## Ir4Al (space group I4/m)
r²SCAN results
shear modulus: 153 GPa
E: 394 GPa

## Nb6Mg3O11 (space group P-3m1, #164)
r2SCAN+rVV10 results
shear modulus: 95 GPa
E: 246 GPa

## Rh2HfY (space group P4/mmm, #123)
r²SCAN results
shear modulus: 40.6 GPa
E: 111 GPa
Poisson ratio: 0.37
ρ: 10.5 g/cm³
bulk modulus B: 144 GPa
universal anisotropy index A^U: 0.06

## PdCa2Na7 (space group Cmcm, #63)
r²SCAN results
shear modulus: 6 GPa
E: 14 GPa